{"compound": "Y2Cr2O7", "space_group": "I41/a", "method": "HSE06", "net magnetization [Bohr magnetons per atom]": 0.36}